Computed values

## AuLaBa2O6 in R-3, element: Au
r2SCAN, harmonic, at constant volume results
r2SCAN harmonic phonon heat capacity at 298 K: 208 J/(mol K)

## TmTe3 in Cmcm
r2SCAN+rVV10 results
remark: 4f levels left out
energy above the ground-state hull: 3 meV atom⁻¹
electronic DOS g(E_F): 0.20 per eV per atom
unrenormalized Sommerfeld coefficient γ_0: 1.84 mJ/(mol K²)
D_calc: 7.83 g cm⁻³
formation energy per atom including spin-orbit coupling: -1.007 eV per atom